Computed values

## P1 Y1 (space group Fm-3m, no. 225)
GGA-PBEsol results
remark: without LO-TO splitting
top zone-centre optical mode: 256 cm^-1

## beta′-AuZn
GGA-PBEsol results
remark: without LO-TO splitting
top zone-centre optical mode: 146 cm^-1